When Cs2AuBr (P4/mmm) is calculated with r2SCAN+D3(BJ), the unit-cell volume is 155.0 Å³ and the number of atoms in the cell is 4.
When GaBi3Se3Te3 (Pm) is calculated with LDA, the cell volume V is 286.6 Å³ and the number of atoms in the cell is 10.